monoclinic NbLi5O5 (#12) by r2SCAN → bulk/shear modulus ratio 1.50, longitudinal wave speed c_L 7.92 km s⁻¹, transverse acoustic velocity 4.70 km s⁻¹, average sound speed v_avg 5.21 km s⁻¹, Debye temperature (Θ_D) 728 K, κ_L,min 2.1 W/m-K
SrHfTeO6 (P-31c) by r2SCAN → bulk/shear modulus ratio 2.10, longitudinal wave speed c_L 5.10 km s⁻¹, transverse acoustic velocity 2.75 km s⁻¹, average sound speed v_avg 3.07 km s⁻¹, Debye temperature (Θ_D) 373 K, κ_L,min 0.98 W/m-K
betaII-VLi3O4 by r2SCAN → bulk/shear modulus ratio 1.92, longitudinal wave speed c_L 6.62 km s⁻¹, transverse acoustic velocity 3.67 km s⁻¹, average sound speed v_avg 4.09 km s⁻¹, Debye temperature (Θ_D) 556 K, κ_L,min 1.6 W/m-K
cubic SnAlV6 (#200) by r2SCAN (remark: metallic, and in good metals electrons carry most of the heat) → bulk/shear modulus ratio 1.80, longitudinal wave speed c_L 5.82 km s⁻¹, transverse acoustic velocity 3.29 km s⁻¹, average sound speed v_avg 3.66 km s⁻¹, Debye temperature (Θ_D) 441 K, κ_L,min 1.1 W/m-K
Sc2ZnGa3 (P3m1) by r2SCAN (remark: metallic, and in good metals electrons carry most of the heat) → bulk/shear modulus ratio 1.31, longitudinal wave speed c_L 5.62 km s⁻¹, transverse acoustic velocity 3.45 km s⁻¹, average sound speed v_avg 3.81 km s⁻¹, Debye temperature (Θ_D) 438 K, κ_L,min 1.0 W/m-K
monoclinic Zn2VO7P (#8) by r2SCAN → bulk/shear modulus ratio 3.57, longitudinal wave speed c_L 6.20 km s⁻¹, transverse acoustic velocity 2.80 km s⁻¹, average sound speed v_avg 3.16 km s⁻¹, Debye temperature (Θ_D) 419 K, κ_L,min 1.3 W/m-K
monoclinic SnCo2La2GeC (#8) by r2SCAN (remark: metallic, and in good metals electrons carry most of the heat) → bulk/shear modulus ratio 2.75, longitudinal wave speed c_L 4.17 km s⁻¹, transverse acoustic velocity 2.06 km s⁻¹, average sound speed v_avg 2.32 km s⁻¹, Debye temperature (Θ_D) 256 K, κ_L,min 0.64 W/m-K
monoclinic Ga3Rh2Sc2 (#12) by r2SCAN (remark: metallic, and in good metals electrons carry most of the heat) → bulk/shear modulus ratio 2.58, longitudinal wave speed c_L 5.12 km s⁻¹, transverse acoustic velocity 2.59 km s⁻¹, average sound speed v_avg 2.90 km s⁻¹, Debye temperature (Θ_D) 338 K, κ_L,min 0.88 W/m-K
monoclinic Al3Mg3Sc2 (#6) by r2SCAN (remark: metallic, and in good metals electrons carry most of the heat) → bulk/shear modulus ratio 1.99, longitudinal wave speed c_L 6.50 km s⁻¹, transverse acoustic velocity 3.56 km s⁻¹, average sound speed v_avg 3.97 km s⁻¹, Debye temperature (Θ_D) 439 K, κ_L,min 1.0 W/m-K
trigonal PdAgIO6 (#163) by r2SCAN → bulk/shear modulus ratio 2.82, longitudinal wave speed c_L 4.64 km s⁻¹, transverse acoustic velocity 2.28 km s⁻¹, average sound speed v_avg 2.56 km s⁻¹, Debye temperature (Θ_D) 324 K, κ_L,min 0.93 W/m-K
triclinic SrCuO4 (#2) by r2SCAN → bulk/shear modulus ratio 2.40, longitudinal wave speed c_L 4.60 km s⁻¹, transverse acoustic velocity 2.38 km s⁻¹, average sound speed v_avg 2.67 km s⁻¹, Debye temperature (Θ_D) 336 K, κ_L,min 0.93 W/m-K
orthorhombic Sn2Pt2NbSc (#31) by r2SCAN → bulk/shear modulus ratio 2.18, longitudinal wave speed c_L 4.77 km s⁻¹, transverse acoustic velocity 2.55 km s⁻¹, average sound speed v_avg 2.85 km s⁻¹, Debye temperature (Θ_D) 308 K, κ_L,min 0.73 W/m-K
Sc2CuGa (Fm-3m) by r2SCAN (remark: metallic, and in good metals electrons carry most of the heat) → bulk/shear modulus ratio 1.76, longitudinal wave speed c_L 5.60 km s⁻¹, transverse acoustic velocity 3.18 km s⁻¹, average sound speed v_avg 3.54 km s⁻¹, Debye temperature (Θ_D) 403 K, κ_L,min 0.97 W/m-K
triclinic C15H10ClNO2 (#2) by r2SCAN+rVV10 → bulk/shear modulus ratio 3.03, longitudinal wave speed c_L 3.58 km s⁻¹, transverse acoustic velocity 1.72 km s⁻¹, average sound speed v_avg 1.93 km s⁻¹, Debye temperature (Θ_D) 265 K, κ_L,min 0.83 W/m-K
orthorhombic Al5O3N3 (#25) by r2SCAN → bulk/shear modulus ratio 1.89, longitudinal wave speed c_L 8.70 km s⁻¹, transverse acoustic velocity 4.84 km s⁻¹, average sound speed v_avg 5.39 km s⁻¹, Debye temperature (Θ_D) 716 K, κ_L,min 2.0 W/m-K
orthorhombic Ba3BP3O12 (#73) by r2SCAN → bulk/shear modulus ratio 2.30, longitudinal wave speed c_L 5.01 km s⁻¹, transverse acoustic velocity 2.63 km s⁻¹, average sound speed v_avg 2.94 km s⁻¹, Debye temperature (Θ_D) 355 K, κ_L,min 0.94 W/m-K
rhombohedral Ir3Mg2P (#166) by r2SCAN (remark: metallic, and in good metals electrons carry most of the heat) → bulk/shear modulus ratio 2.26, longitudinal wave speed c_L 5.13 km s⁻¹, transverse acoustic velocity 2.70 km s⁻¹, average sound speed v_avg 3.02 km s⁻¹, Debye temperature (Θ_D) 364 K, κ_L,min 0.96 W/m-K
tetragonal CoMnSi2 (#123) by r2SCAN (remark: metallic, and in good metals electrons carry most of the heat) → bulk/shear modulus ratio 1.98, longitudinal wave speed c_L 7.87 km s⁻¹, transverse acoustic velocity 4.32 km s⁻¹, average sound speed v_avg 4.82 km s⁻¹, Debye temperature (Θ_D) 658 K, κ_L,min 1.9 W/m-K
Heusler InCu2Ho by r2SCAN (remark: metallic, and in good metals electrons carry most of the heat) → bulk/shear modulus ratio 2.14, longitudinal wave speed c_L 4.07 km s⁻¹, transverse acoustic velocity 2.18 km s⁻¹, average sound speed v_avg 2.44 km s⁻¹, Debye temperature (Θ_D) 279 K, κ_L,min 0.69 W/m-K
tetragonal Al6Zn2La (#123) by r2SCAN (remark: metallic, and in good metals electrons carry most of the heat) → bulk/shear modulus ratio 4.56, longitudinal wave speed c_L 4.93 km s⁻¹, transverse acoustic velocity 2.03 km s⁻¹, average sound speed v_avg 2.30 km s⁻¹, Debye temperature (Θ_D) 260 K, κ_L,min 0.72 W/m-K
monoclinic IrCoSr3O6 (#15) by r2SCAN+U → bulk/shear modulus ratio 2.21, longitudinal wave speed c_L 5.28 km s⁻¹, transverse acoustic velocity 2.80 km s⁻¹, average sound speed v_avg 3.13 km s⁻¹, Debye temperature (Θ_D) 391 K, κ_L,min 1.1 W/m-K
monoclinic CuTlAsO4 (#15) by r2SCAN → bulk/shear modulus ratio 1.70, longitudinal wave speed c_L 2.71 km s⁻¹, transverse acoustic velocity 1.56 km s⁻¹, average sound speed v_avg 1.73 km s⁻¹, Debye temperature (Θ_D) 204 K, κ_L,min 0.51 W/m-K
monoclinic Au2MnF8 (#14) by r2SCAN+U → bulk/shear modulus ratio 1.83, longitudinal wave speed c_L 2.48 km s⁻¹, transverse acoustic velocity 1.40 km s⁻¹, average sound speed v_avg 1.55 km s⁻¹, Debye temperature (Θ_D) 189 K, κ_L,min 0.49 W/m-K
monoclinic CrCa2AsO6 (#11) by r2SCAN+U → bulk/shear modulus ratio 1.73, longitudinal wave speed c_L 8.25 km s⁻¹, transverse acoustic velocity 4.71 km s⁻¹, average sound speed v_avg 5.23 km s⁻¹, Debye temperature (Θ_D) 710 K, κ_L,min 2.0 W/m-K
CuAlW2O8 (P2/c) by r2SCAN → bulk/shear modulus ratio 2.38, longitudinal wave speed c_L 6.15 km s⁻¹, transverse acoustic velocity 3.19 km s⁻¹, average sound speed v_avg 3.57 km s⁻¹, Debye temperature (Θ_D) 487 K, κ_L,min 1.5 W/m-K
hexagonal Ni12Y2Si7 (#174) by r2SCAN (remark: metallic, and in good metals electrons carry most of the heat) → bulk/shear modulus ratio 2.59, longitudinal wave speed c_L 6.31 km s⁻¹, transverse acoustic velocity 3.19 km s⁻¹, average sound speed v_avg 3.58 km s⁻¹, Debye temperature (Θ_D) 458 K, κ_L,min 1.3 W/m-K
GaAl2As3 (Cc) by r2SCAN → bulk/shear modulus ratio 1.64, longitudinal wave speed c_L 5.67 km s⁻¹, transverse acoustic velocity 3.29 km s⁻¹, average sound speed v_avg 3.65 km s⁻¹, Debye temperature (Θ_D) 383 K, κ_L,min 0.85 W/m-K
triclinic C10H13NO6 (#1) by r2SCAN+rVV10 → bulk/shear modulus ratio 2.29, longitudinal wave speed c_L 4.14 km s⁻¹, transverse acoustic velocity 2.17 km s⁻¹, average sound speed v_avg 2.43 km s⁻¹, Debye temperature (Θ_D) 353 K, κ_L,min 1.1 W/m-K
tetragonal Hg2Tl5I4Br5 (#140) by r2SCAN+rVV10 → bulk/shear modulus ratio 2.64, longitudinal wave speed c_L 2.11 km s⁻¹, transverse acoustic velocity 1.06 km s⁻¹, average sound speed v_avg 1.19 km s⁻¹, Debye temperature (Θ_D) 108 K, κ_L,min 0.22 W/m-K
Nd3OsO7 (Cmcm) by r2SCAN → bulk/shear modulus ratio 1.87, longitudinal wave speed c_L 5.52 km s⁻¹, transverse acoustic velocity 3.08 km s⁻¹, average sound speed v_avg 3.43 km s⁻¹, Debye temperature (Θ_D) 424 K, κ_L,min 1.1 W/m-K
hexagonal Mn6ScGe6 (#191) by r2SCAN (remark: metallic, and in good metals electrons carry most of the heat) → bulk/shear modulus ratio 1.38, longitudinal wave speed c_L 6.11 km s⁻¹, transverse acoustic velocity 3.71 km s⁻¹, average sound speed v_avg 4.10 km s⁻¹, Debye temperature (Θ_D) 504 K, κ_L,min 1.3 W/m-K
monoclinic Al11Mg18 (#8) by r2SCAN (remark: metallic, and in good metals electrons carry most of the heat) → bulk/shear modulus ratio 2.04, longitudinal wave speed c_L 6.43 km s⁻¹, transverse acoustic velocity 3.51 km s⁻¹, average sound speed v_avg 3.91 km s⁻¹, Debye temperature (Θ_D) 429 K, κ_L,min 1.0 W/m-K